HSE06 hybrid DFT gives Ca2ThNpN4 (space group P2/m) a computed VBM–CBM gap of 1.17 eV.

LDA+SOC gives cubic Fe2MnSi (space group Fm-3m, no. 225) (+3% biaxial strain in the (001) plane, other dimensions held) a computed VBM–CBM gap of 0.00 eV.

DD-RSH-CAM with spin-orbit coupling predicts that stannite-type GaZn2CuSe4 has a computed VBM–CBM gap of 2.31 eV.

HSE12 gives orthorhombic YVO4 (yttrium orthovanadate) (space group Cmcm, no. 63) a computed VBM–CBM gap of 5.39 eV. Measurements on YVO4 (I41/amd) find a band gap of 3.8 eV.